First-principles data

Task: estimate the PW91 result for CuCo (P-3m1).
Answer: total magnetic moment per formula unit 0.00 μB

Q: What does DFT-r2SCAN give for CrTi2NbN4 (P2/m, No. 10) (remark: another spin order may be lower)?
A: The net magnetic moment is 2.13 μB per formula unit.

Task: estimate the DFT-HSE06 result for Ba3Al2Sb4 (Pnma, No. 62).
Answer: total magnetic moment per formula unit 0.00 μB

Task: estimate the DFT (LDA) result for FeRhPtAl (Pmmm, No. 47) (remark: another spin order may be lower).
Answer: net moment 3.70 μB/formula unit

Q: What does DFT-r2SCAN give for Co3Se2 (C2) (remark: the magnetic order is undecided)?
A: The net moment is 2.17 μB/formula unit.

Task: estimate the DFT-HSE06 result for Ti3Pb (Pm-3n, No. 223) (remark: another spin order may be lower).
Answer: magnetic moment 3.71 μB/formula unit

Q: What does WC give for MoVN2 (P4/mmm, No. 123) (remark: doubtful)?
A: The net moment per formula unit is 0.40 μB.

Q: What does r2SCAN+rVV10 give for Co4GaAl2Sn (Pmmm) (remark: another spin order may be lower)?
A: The net magnetic moment is 2.10 μB/formula unit.